Calculated properties

When YScCu₂ (#123) is calculated with DFT-r2SCAN, the Y 4d contribution to N(EF) in states per eV per Y atom is 0.69, the Sc 3d contribution to N(EF) in states per eV per Sc atom is 0.79 and the Cu 3d contribution to N(EF) in states per eV per Cu atom is 0.095.

When Co₃Pt (#12) is calculated with DFT-r2SCAN, the Co 3d contribution to N(EF) in states per eV per Co atom is 0.74 and the Pt 5d contribution to N(EF) in states per eV per Pt atom is 0.32.

When Hf₂MnRu (#225) is calculated with DFT-r2SCAN, the Hf 5d contribution to N(EF) in states per eV per Hf atom is 0.37, the Mn 3d contribution to N(EF) in states per eV per Mn atom is 0.77 and the Ru 4d contribution to N(EF) in states per eV per Ru atom is 0.26.

We ran DFT-r2SCAN on Mg₅CuGa₄ (#123) and found that its Cu 3d contribution to N(EF) in states per eV per Cu atom is 0.061, its Ga 4s contribution to N(EF) in states per eV per Ga atom is 0.096 and its Ga 4p contribution to N(EF) in states per eV per Ga atom is 0.44.

When Zr₂CoCu (#11) is calculated with DFT-r2SCAN, the Zr 4d contribution to N(EF) in states per eV per Zr atom is 0.79, the Co 3d contribution to N(EF) in states per eV per Co atom is 0.38 and the Cu 3d contribution to N(EF) in states per eV per Cu atom is 0.11.

We ran DFT-r2SCAN on Ta₂WMn (#51) and found that its Ta 5d contribution to N(EF) in states per eV per Ta atom is 0.24, its W 5d contribution to N(EF) in states per eV per W atom is 0.61 and its Mn 3d contribution to N(EF) in states per eV per Mn atom is 0.56.

We ran DFT-r2SCAN on Sr₂Ni₄Ga₃Sn (#115) and found that its Sr 4d contribution to N(EF) in states per eV per Sr atom is 0.37, its Ni 3d contribution to N(EF) in states per eV per Ni atom is 0.62, its Ga 4s contribution to N(EF) in states per eV per Ga atom is 0.063, its Ga 4p contribution to N(EF) in states per eV per Ga atom is 0.41, its Sn 5s contribution to N(EF) in states per eV per Sn atom is 0.032 and its Sn 5p contribution to N(EF) in states per eV per Sn atom is 0.50.

We ran DFT-r2SCAN on Ru₅Rh₄ (#139) and found that its Ru 4d contribution to N(EF) in states per eV per Ru atom is 0.85 and its Rh 4d contribution to N(EF) in states per eV per Rh atom is 0.76.

When Ti₄NiIr (#123) is calculated with DFT-r2SCAN, the Ti 3d contribution to N(EF) in states per eV per Ti atom is 0.51, the Ni 3d contribution to N(EF) in states per eV per Ni atom is 0.45 and the Ir 5d contribution to N(EF) in states per eV per Ir atom is 0.24.

We ran DFT-r2SCAN on Y₂Ir₂ZnAl (#72) and found that its Y 4d contribution to N(EF) in states per eV per Y atom is 0.60, its Ir 5d contribution to N(EF) in states per eV per Ir atom is 0.37, its Zn 3d contribution to N(EF) in states per eV per Zn atom is 0.011 and its Al 3p contribution to N(EF) in states per eV per Al atom is 0.52.

When VGeAs (#129) is calculated with DFT-r2SCAN, the V 3d contribution to N(EF) in states per eV per V atom is 0.65, the Ge 4s contribution to N(EF) in states per eV per Ge atom is 0.004, the Ge 4p contribution to N(EF) in states per eV per Ge atom is 0.043, the As 4s contribution to N(EF) in states per eV per As atom is 0.005 and the As 4p contribution to N(EF) in states per eV per As atom is 0.092.

We ran DFT-r2SCAN on YPd8Au2 (C2/m) and found that its Y 4d contribution to N(EF) in states per eV per Y atom is 0.13, its Pd 4d contribution to N(EF) in states per eV per Pd atom is 0.72 and its Au 5d contribution to N(EF) in states per eV per Au atom is 0.18.

We ran DFT-r2SCAN on Ti₂Nb₃Al₃ (#47) and found that its Ti 3d contribution to N(EF) in states per eV per Ti atom is 1.08, its Nb 4d contribution to N(EF) in states per eV per Nb atom is 0.85 and its Al 3p contribution to N(EF) in states per eV per Al atom is 0.21.

We ran DFT-r2SCAN on LaCuAl₁₁ (#12) and found that its La 5d contribution to N(EF) in states per eV per La atom is 0.69, its La 4f contribution to N(EF) in states per eV per La atom is 0.16, its Cu 3d contribution to N(EF) in states per eV per Cu atom is 0.12 and its Al 3p contribution to N(EF) in states per eV per Al atom is 0.26.

We ran r²SCAN+rVV10 on Y8GeAs3Te4 (R-3m) and found that its Te 5p contribution to N(EF) in states per eV per Te atom is 0.079.

We ran DFT-r2SCAN on Sc₂MnNiGa₄ (#38) and found that its Sc 3d contribution to N(EF) in states per eV per Sc atom is 0.46, its Mn 3d contribution to N(EF) in states per eV per Mn atom is 0.44, its Ni 3d contribution to N(EF) in states per eV per Ni atom is 0.32, its Ga 4s contribution to N(EF) in states per eV per Ga atom is 0.019 and its Ga 4p contribution to N(EF) in states per eV per Ga atom is 0.15.

When Li₃PdPu₂Se₆ (#12) is calculated with DFT-r2SCAN, the Pd 4d contribution to N(EF) in states per eV per Pd atom is 0.27, the Pu 6d contribution to N(EF) in states per eV per Pu atom is 0.030, the Pu 5f contribution to N(EF) in states per eV per Pu atom is 0.23 and the Se 4p contribution to N(EF) in states per eV per Se atom is 0.11.

We ran DFT-r2SCAN on HfZr₂Ni₂Pd₂As₄ (#6) and found that its Hf 5d contribution to N(EF) in states per eV per Hf atom is 0.20, its Zr 4d contribution to N(EF) in states per eV per Zr atom is 0.21, its Ni 3d contribution to N(EF) in states per eV per Ni atom is 0.17, its Pd 4d contribution to N(EF) in states per eV per Pd atom is 0.062, its As 4s contribution to N(EF) in states per eV per As atom is 0.005 and its As 4p contribution to N(EF) in states per eV per As atom is 0.064.

When Ta₂NbIn (#123) is calculated with DFT-r2SCAN, the Ta 5d contribution to N(EF) in states per eV per Ta atom is 0.59, the Nb 4d contribution to N(EF) in states per eV per Nb atom is 0.37, the In 5s contribution to N(EF) in states per eV per In atom is 0.005 and the In 5p contribution to N(EF) in states per eV per In atom is 0.063.

When Hf6CrRu5 (Immm) is calculated with DFT-r2SCAN, the Hf 5d contribution to N(EF) in states per eV per Hf atom is 0.29, the Cr 3d contribution to N(EF) in states per eV per Cr atom is 1.45 and the Ru 4d contribution to N(EF) in states per eV per Ru atom is 0.17.

We ran DFT-r2SCAN on ZrTi2Fe (P4/mmm) and found that its Zr 4d contribution to N(EF) in states per eV per Zr atom is 1.26, its Ti 3d contribution to N(EF) in states per eV per Ti atom is 1.10 and its Fe 3d contribution to N(EF) in states per eV per Fe atom is 0.48.

When Sc₃CuAu₂Zn₃ (#189) is calculated with DFT-r2SCAN, the Sc 3d contribution to N(EF) in states per eV per Sc atom is 0.98, the Cu 3d contribution to N(EF) in states per eV per Cu atom is 0.077, the Au 5d contribution to N(EF) in states per eV per Au atom is 0.060 and the Zn 3d contribution to N(EF) in states per eV per Zn atom is 0.008.

When La₉Sb₅O₅ (#85) is calculated with r²SCAN+rVV10, the La 5d contribution to N(EF) in states per eV per La atom is 0.56, the La 4f contribution to N(EF) in states per eV per La atom is 0.066, the Sb 5s contribution to N(EF) in states per eV per Sb atom is 0.003, the Sb 5p contribution to N(EF) in states per eV per Sb atom is 0.064 and the O 2p contribution to N(EF) in states per eV per O atom is 0.025.

When Sc₂IrPdAl₄ (#38) is calculated with DFT-r2SCAN, the Sc 3d contribution to N(EF) in states per eV per Sc atom is 0.90, the Ir 5d contribution to N(EF) in states per eV per Ir atom is 0.35, the Pd 4d contribution to N(EF) in states per eV per Pd atom is 0.15 and the Al 3p contribution to N(EF) in states per eV per Al atom is 0.37.

We ran DFT-r2SCAN on Rh₂Zn₃Ga₂ (#12) and found that its Rh 4d contribution to N(EF) in states per eV per Rh atom is 0.37, its Zn 3d contribution to N(EF) in states per eV per Zn atom is 0.008, its Ga 4s contribution to N(EF) in states per eV per Ga atom is 0.070 and its Ga 4p contribution to N(EF) in states per eV per Ga atom is 0.24.

When Pd₆BiSe₂ (#107) is calculated with DFT-r2SCAN, the Pd 4d contribution to N(EF) in states per eV per Pd atom is 0.50, the Bi 6s contribution to N(EF) in states per eV per Bi atom is 0.099, the Bi 6p contribution to N(EF) in states per eV per Bi atom is 0.62 and the Se 4p contribution to N(EF) in states per eV per Se atom is 0.71.

We ran DFT-r2SCAN on Hf3NbC2As2 (P3m1) and found that its Hf 5d contribution to N(EF) in states per eV per Hf atom is 0.55, its Nb 4d contribution to N(EF) in states per eV per Nb atom is 1.02, its C 2p contribution to N(EF) in states per eV per C atom is 0.091, its As 4s contribution to N(EF) in states per eV per As atom is 0.015 and its As 4p contribution to N(EF) in states per eV per As atom is 0.23.

We ran DFT-r2SCAN on Y₂CoGa (#38) and found that its Y 4d contribution to N(EF) in states per eV per Y atom is 0.84, its Co 3d contribution to N(EF) in states per eV per Co atom is 0.93, its Ga 4s contribution to N(EF) in states per eV per Ga atom is 0.018 and its Ga 4p contribution to N(EF) in states per eV per Ga atom is 0.78.

We ran DFT-r2SCAN on Li₅MgAu₆ (#10) and found that its Au 5d contribution to N(EF) in states per eV per Au atom is 0.046.

We ran DFT-r2SCAN on ZrCrCo (#38) and found that its Zr 4d contribution to N(EF) in states per eV per Zr atom is 0.70, its Cr 3d contribution to N(EF) in states per eV per Cr atom is 0.73 and its Co 3d contribution to N(EF) in states per eV per Co atom is 0.70.

We ran DFT-r2SCAN on YNi₂Al₃ (#191) and found that its Y 4d contribution to N(EF) in states per eV per Y atom is 0.57, its Ni 3d contribution to N(EF) in states per eV per Ni atom is 0.56 and its Al 3p contribution to N(EF) in states per eV per Al atom is 0.32.

We ran DFT-r2SCAN on ordered Mg₁.₅Zn₃.₅Ag (#166) and found that its Ag 4d contribution to N(EF) in states per eV per Ag atom is 0.023 and its Zn 3d contribution to N(EF) in states per eV per Zn atom is 0.005.